[DFT-PBEsol] SrCaNb2O6 in P4/mmm, 2 + 2 superlattice: formation energy = -2.9 eV per atom
[DFT (LDA)] orthorhombic Ge2Sb2O in #36 (remark: doubtful: it relaxed to a cell whose proportions differ from the given one's by over 8%): formation energy = -0.3 eV per atom
[DFT-PBEsol] tetragonal Co4Ga3Ge in #123: formation energy = -0.3 eV per atom
[r²SCAN-L] tetragonal ZrCdAg2 in #119: formation energy = 0.0 eV per atom
[DFT-HSE06] rhombohedral MgSc4PtCu2 in #166 (remark: doubtful: it includes the strain energy of another functional's geometry): formation energy = -0.5 eV per atom
[DFT-r2SCAN] MnSn2 in I4/mcm: formation energy = 0.0 eV per atom [expt.: formation enthalpy -27.4 kJ/mol (tetragonal, 298 K)]
[DFT-PBEsol] orthorhombic Hf2Zr2FeCoNi2 in #38, 1:1 superlattice: formation energy = -0.4 eV per atom
[r²SCAN+rVV10] tetragonal ordered Cs0.5Rb0.5YbP in #99: formation energy = -1.0 eV per atom
[DFT-r2SCAN] monoclinic ZnSc4Se2S in #10: formation energy = -1.5 eV per atom
[SevenNet-l3i5 (machine-learned potential)] monoclinic Au5Sn in #10 (remark: doubtful: it relaxed to a cell whose proportions differ from the given one's by over 8%): formation energy = 0.0 eV per atom [expt.: Au5Sn (ζ′, hcp, R32): formation enthalpy -34.8 kJ/mol]
[optPBE-vdW] monoclinic IrCu11 in #12: formation energy = 0.0 eV per atom
[DFT-r2SCAN] tetragonal Y2Rh3CuGe4 in #115: formation energy = -0.8 eV per atom
[DFT-r2SCAN] rhombohedral RhPd2 in #166: formation energy = 0.1 eV per atom
[r²SCAN+rVV10] triclinic La4PtBr5 in #2: formation energy = -1.8 eV per atom
[PBE+D3] β-pyrochlore CsOs2O6: formation energy = -1.3 eV per atom
[DFT-PBEsol] ZrTaFe3Co in R3m: formation energy = -0.3 eV per atom
[DFT-r2SCAN] cubic Cu22Si7 in #225: formation energy = 0.0 eV per atom
[r²SCAN+rVV10] Sc4Te5S in C2/m: formation energy = -1.5 eV per atom
[r²SCAN+rVV10] triclinic UBrCl4 in #2: formation energy = -1.9 eV per atom
[DFT-r2SCAN] monoclinic Ni8GaB2 in #12: formation energy = -0.2 eV per atom
[DFT-PBEsol] rhombohedral BaB2HfO6 in #167: formation energy = -3.0 eV per atom
[DFT-r2SCAN] Ti5W3In2 in P4/nmm: formation energy = -0.2 eV per atom
[PET-OMAD-S (machine-learned potential)] Ca5PdAu4 in P4/mmm: formation energy = -0.7 eV per atom
[DFT-r2SCAN] tetragonal La2IrPdC in #123: formation energy = -0.7 eV per atom